Computed values

At the mBEEF level, a (11-20)-oriented palladium monotelluride surface in R3m (slab thickness = 22.1 Å) shows a vacuum work function of 5.01 eV.

At the DFT (PBEsol) level, a (11-22)-oriented Mg3Co2Ru surface in P-3m1 shows a vacuum work function of 3.41 eV.